Simulation summary

- Ca4CuPd (space group #15): DFT-r2SCAN abs(CQ) for Cu 10.5 MHz, highest Cu NQR frequency 5.29 MHz
- BiCaO2U (space group #107): DFT-r2SCAN net spin moment μS from a spin-orbit calculation 1.77 μB per formula unit
- PaO(OH)Se (space group P21/m): DFT-r2SCAN E_hull 58 meV per atom, E_coh 5.72 eV per atom, density ρ 8.39 g/cc, formation energy with SOC -2.351 eV per atom
- O6PtSr2Y (space group #225): DFT-r2SCAN Js 0.083 T, P(EF) -74 %